Computed values

crystal  space group  functional  E_hull [meV atom⁻¹]  E_coh per atom [eV/atom]  electronic DOS g(E_F) [per eV per atom]  Sommerfeld parameter γ from the bare DOS at E_F [mJ/(mol K²)]  volumetric mass density [g/cm3]  ΔE_f with SOC [eV/atom]
Ti2MoIr  Fm-3m  r2SCAN  0.0  6.21  0.94  8.84  10.59  -0.685
Ti₂Ta₆W  P-3m1  r2SCAN  45  7.22  1.16  24.66  14.36  0.012